Calculated properties

We ran optPBE-vdW on monoclinic Cu2ZnIn2Se5 [Cm] and found that its unit cell volume is 510.5 Å³ and its number of formula units Z is 2. We ran DFT-r2SCAN on monoclinic La6As2SbP3 [C2/m] and found that its cell volume (Z = 2) is 712.3 Å³. We ran DFT-PBEsol on cubic lead difluoride and found that its volume of the conventional unit cell is 205.2 Å³ and its number of atoms in the cell is 12. When kagome Fe3Sn2 [R-3m] is calculated with rVV10, the unit cell volume (hexagonal axes) is 495.0 Å³, the number of formula units Z is 6 and the volume per atom is 16.50 Å³.